When orthorhombic nickel(II) arsenate is calculated with r2SCAN, the ρ is 5.56 g/cc, the energy relative to the most stable decomposition products is -26 meV atom⁻¹ and the cohesive energy of the solid is 4.58 eV per atom. Measurements on Ni3(AsO4)2 (monoclinic, P21/c) find a density of 5.37 g/cm³.
When Np3As4 (space group I-43d) is calculated with r2SCAN, the max. atomic-sphere spin moment ms is 3.45 μ_B, the mean spin-splitting energy over the uppermost 1 eV of the occupied bands is 0.021 eV, the average spin splitting in the lowest 1 eV of unoccupied states is 0.057 eV and the highest degree of spin polarisation of an electric current is 20 %. In the lab, it shows an ordered moment of 1.74 μB (Th3P4 type, for Np).
When n-type carriers in Sb2Te2Se (space group R3m) is calculated with r2SCAN+SOC (remark: The undoped crystal's own electrons and holes change the coefficient by 10 μV/K or more up to 10¹⁸ per cm³ at 300 K, up to 10¹⁹ at 600 K and up to 10²⁰ at 900 K, and the second set's often at heavier doping and lower temperature too. Those values, of which some even have their sign reversed, hang on the gap, and on giving electrons and holes the same relaxation time. r2SCAN usually makes a gap too narrow. HSE06 gives these bands a gap of 0.28 eV), the thermopower at 300 K for a doping level of 1e+18 cm⁻³ is -275 uV/K, the thermopower at 300 K for a doping level of 1e+19 cm⁻³ is -146 uV/K, the thermopower at 300 K for a doping level of 1e+20 cm⁻³ is -76 uV/K and the thermopower at 300 K for a doping level of 1e+21 cm⁻³ is -51 uV/K.
We ran r2SCAN on La2Ni3AuGa4 (space group P-4m2) and found that its B0 is 106 GPa.
When barium metaniobate (BaNb2O6) (space group C2/m) (uniaxially strained by -1.6% along [001]) is calculated with r2SCAN, the wavenumber of the lowest-lying optical phonon at the Brillouin zone centre (negative if imaginary) is 81.36 cm-1.
We ran PBEsol on Ga substituting for Al (next to 6 Al, 6 Ni and 2 Pt) in PtNi2Al3 (space group Pmmm) (1 in 12) and found that its ΔE_sub is 0.61 eV.
We ran r2SCAN on BaIn4 (space group P-1) and found that its C25 is -0.9 GPa, its C26 is 4.7 GPa, its C34 is -9.1 GPa, its C36 is 1.0 GPa and its C45 is -0.6 GPa.
We ran r2SCAN on the (041) facet of Rh5Si3 (space group Pbam) (remark: on (041), O next to Si, H to Rh) and found that its H2O dissociation barrier relative to the adsorbed molecule at the r2SCAN level is 0.82 eV, its r²SCAN barrier height Eb for dissociative chemisorption of gaseous H2O is 0.17 eV, its r2SCAN final-state (FS) energy of H2O split into neighbouring adsorbates is -0.83 eV and its r2SCAN saddle-point energy for H2O dissociation is 0.173 eV.
We ran r2SCAN on RuIrZnGa (space group F-43m) and found that its B0 is 230 GPa.
When CsCdAuS2 (space group Cmme) (at the r2SCAN+rVV10 geometry) is calculated with r2SCAN0, the theoretical band gap Eg is 4.01 eV. In experiments on CsCdAuS2 (orthorhombic), the band gap is 3.06 eV.
We ran r2SCAN on Sr2FeScAsO3 (space group P4/nmm) and found that its 3d orbital population per Fe atom (occupied states) is 6.7, its DOS-weighted average of E − E_VBM over occupied Fe 3d states is -2.87 eV, its 3d orbital population per Sc atom (occupied states) is 1.3, its DOS-weighted average of E − E_VBM over occupied Sc 3d states is -4.33 eV, its 4s orbital population per As atom (occupied states) is 1.7 and its DOS-weighted average of E − E_VBM over occupied As 4s states is -11.28 eV.
When Ca4Cu4Sb3As (space group I4mm) is calculated with LDA, the ΔEf is -0.70 eV per atom.
When Li on Hg's site in Mg2HgCdSe4 (space group I-42m) is calculated with DD-RSH-CAM (remark: further charges may be stable), the (+1/−1) charge transition level above the VBM is 0.64 eV and the (+1/−1) charge transition level below the CBM is 1.94 eV.
We ran r2SCAN+SOC on hole transport in BaSr3Sn2 (space group Pmc2_1) (remark: The undoped crystal's own electrons and holes change the coefficient by 10 μV/K or more up to 10¹⁹ per cm³ at 600 K and up to 10²⁰ at 900 K, and the second set's often at heavier doping and lower temperature too. Those values, of which some even have their sign reversed, hang on the gap, and on giving electrons and holes the same relaxation time. r2SCAN usually makes a gap too narrow) and found that its thermopower at 900 K for a doping level of 1e+18 cm⁻³ is -176 uV/K, its thermopower at 900 K for a doping level of 1e+20 cm⁻³ is 264 uV/K and its thermopower at 900 K for a doping level of 1e+21 cm⁻³ is 110 uV/K.
We ran HSE06 on AgCu2F8 (space group P2_1/c) and found that its theoretical band gap Eg is 2.57 eV.
We ran r2SCAN on the (112) surface of Ag3Sn (space group I4/mmm) (ending in Ag3Sn over Ag3Sn) and found that its workfunction is 4.48 eV.
When Rh2CrSi (space group I4/mmm) is calculated with r2SCAN, the small-sphere absorption in water over the 400–700 nm range is 8.8 μm²/μm³ and the small-sphere absorption in water over the 700–1350 nm range is 2.0 μm²/μm³.
We ran r2SCAN on AgAlTi2O6 (space group Pm) and found that its theoretical band gap Eg is 0.00 eV.
When Fe11Ga13O32 (space group P-1) is calculated with r2SCAN+U, the Bader volume averaged over Fe sites is 8.4 Å3, the Bader volume averaged over Ga sites is 8.2 Å3 and the Bader volume averaged over O sites is 12.2 Å3.
When CaCu2GaS4 (space group I-42m) is calculated with r2SCAN (remark: metallic, and in good metals electrons carry most of the heat), the Pugh ratio (K/G) is 2.46, the longitudinal sound velocity is 5.00 km/s, the shear-wave speed cs is 2.57 km/s, the average speed of sound is 2.88 km/s, the TD is 322 K and the κL,min is 0.80 W m⁻¹ K⁻¹.
We ran r2SCAN on Pr5Si3 (space group I4/mcm) and found that its Si–Si nearest-neighbor distance is 2.52 Å and its shortest Pr–Si bond length is 3.11 Å.
When NaInI2 (space group R3m) is calculated with r2SCAN+rVV10, the effective mass of holes in the a–b plane is 2.0 m₀ and the hole effective mass along the c axis is 0.36 m₀.
When CsInSe2 (space group C2/c) is calculated with HSEsol, the theoretical smallest direct gap is 2.862 eV.
We ran HSE06 on Al on Ga's site next to Fe on Ga's site in wurtzite GaN (space group P63mc) (remark: shallow levels aren't counted) and found that its maximum stable defect charge q is 0 e and its lowest charge at which the defect is stable is -1 e.
When BaSr7Mo8O24 (space group P2) is calculated with r2SCAN+U, the average volume per atom is 12.9 Å^3/atom.
When LaMg5In7 (space group Imm2) is calculated with r2SCAN, the maximum ρλ over the transport axes is 18.9 ×10⁻¹⁶ Ω m².
We ran r2SCAN+rVV10 on amorphous Si50Li25Sr25 oxide (remark: a learned potential made the glass) and found that its mass density is 3.11 g/cc.
When CaAlGa3O7 (space group P1) (uniaxially strained by +2% along [010]) is calculated with PBEsol (remark: doubtful: the cell isn't fully relaxed; without LO-TO splitting), the maximum zone-center phonon frequency (no LO-TO splitting) is 852 cm-1.
When a TiW(100) [bcc (100)]/Ba5Sb4(001) stack is calculated with r2SCAN+rVV10, the shortest distance across the interface is 2.78 Å and the interfacial dipole shift is 1.86 eV.
When PaVO5 (space group C2/c) is calculated with r2SCAN, the 6d orbital population per Pa atom (occupied states) is 1.5, the DOS-weighted average of E − E_VBM over occupied Pa 6d states is -2.94 eV, the 5f orbital population per Pa atom (occupied states) is 1.5, the DOS-weighted average of E − E_VBM over occupied Pa 5f states is -1.79 eV, the 3d orbital population per V atom (occupied states) is 2.9 and the DOS-weighted average of E − E_VBM over occupied V 3d states is -3.20 eV.
When Na5Pr4Ge4O16F (space group I-4) (at T = 300 K) is calculated with r2SCAN, the phonon thermal conductivity is 1.2 W m⁻¹ K⁻¹, the kL (no isotope scattering) is 1.2 W m⁻¹ K⁻¹, the lattice thermal conductivity of a polycrystal with 100 nm grains is 1.1 W m⁻¹ K⁻¹, the lattice heat diffusivity is 0.51 mm²/s, the isochoric heat capacity Cv is 2.37 MJ/(m³ K) and the heat-capacity-weighted anharmonic phonon linewidth as a percentage of frequency is 4.9.
We ran r2SCAN+rVV10 on AgSn2GeTe4 (space group P2/m) and found that its C11 is 89.2 GPa, its C12 is 30.0 GPa, its C13 is 44.0 GPa, its C22 is 94.7 GPa, its C23 is 41.4 GPa and its C33 is 77.7 GPa.